Computed values

## CaPd2Au10 (Fmmm)
DFT (r2SCAN) results
Ca 3d PDOS at E$_{F}$ (states/eV/Ca atom): 0.15
Pd 4d PDOS at E$_{F}$ (states/eV/Pd atom): 0.32
Au 5d PDOS at E$_{F}$ (states/eV/Au atom): 0.085